SG4 predicts that Y6Zn3Al2Ga (Immm) has a cell volume V of 534.4 Å³ and a number of atoms in the cell of 24.
HSE06 hybrid DFT gives HfNb5B4 (P4/m) a unit cell volume (10 atoms) of 128.2 Å³ and a volume per atom of 12.82 Å³.
r2SCAN meta-GGA predicts that MgAg12In3 (P4/mmm) has a unit-cell volume (Z = 1) of 289.9 Å³ and a volume per atom of 18.12 Å³.
HSEsol predicts that BaCuSF (P4/nmm) has a conventional cell volume (8 atoms) of 147.4 Å³ and a volume per atom of 18.43 Å³.
r2SCAN meta-GGA gives CuAlSi2As4 (I-4) a cell volume (16 atoms) of 337.0 Å³.
r2SCAN meta-GGA predicts that HfNF (R-3m) has a unit cell volume (hexagonal axes, Z = 6) of 207.2 Å³ and a volume per atom of 11.51 Å³.
r²SCAN+U predicts that MgFeGe2O6 (C2/c) has a cell volume V of 446.0 Å³ and a number of formula units Z of 4.
DFT (PBEsol) gives Li2BeGe (Imm2) a cell volume V of 98.13 Å³ and a number of formula units Z of 2.
HISS predicts that YZrLi2 (Fm-3m) has a unit cell volume of 358.3 Å³ and a number of atoms in the cell of 16.
r2SCAN meta-GGA gives La2YAg2Al7 (R-3m) a volume of the unit cell (hexagonal axes, 36 atoms) of 740.2 Å³.
r2SCAN meta-GGA gives TaO(PO4) (P4/n) a cell volume V (Z = 2) of 166.2 Å³.
HSE06 hybrid DFT gives K3BiF6 (R3) a unit cell volume (hexagonal axes, Z = 3) of 612.9 Å³ and a volume per atom of 20.43 Å³.
DFT (PBEsol) predicts that In5AlP2As4 (R3) has a unit cell volume (hexagonal axes) of 943.2 Å³ and a number of atoms in the cell of 36.
r2SCAN meta-GGA gives La4AsP3 (R-3m) a unit-cell volume (hexagonal axes, 24 atoms) of 682.1 Å³.
DFT (PBEsol) predicts that Au3PSe4 (I-42m) has a unit-cell volume of 386.7 Å³ and a number of atoms in the cell of 16.
r²SCAN+rVV10 gives CsKMgBr4 (P2_1/m) a cell volume V (Z = 2) of 501.6 Å³.
DFT (PBEsol) predicts that KLuF4 (R-3m) has a unit-cell volume (hexagonal axes) of 274.2 Å³, a number of formula units Z of 3 and a volume per atom of 15.24 Å³.
rVV10 predicts that NbOI2 (C2) has a unit cell volume (Z = 4) of 440.9 Å³.
SevenNet-l3i5 (machine-learned potential) gives Sc2NbZn (P4/mmm) a conventional cell volume (Z = 1) of 79.82 Å³.
DFT (PBEsol) gives fcc Cu a unit cell volume (4 atoms) of 45.19 Å³.
r2SCAN meta-GGA predicts that LaCuZn2Al (Imm2) has a cell volume V (10 atoms) of 190.6 Å³.
HSE06 hybrid DFT gives BaMg2Ga2N4 (Cm) a unit-cell volume (18 atoms) of 239.4 Å³.
r²SCAN+rVV10 gives MgBeSe2 (I-42d) a unit cell volume (Z = 4) of 338.2 Å³.
MS-B86bl predicts that Cs2MgPbTe4 (I-42m) has a unit-cell volume (Z = 2) of 705.7 Å³.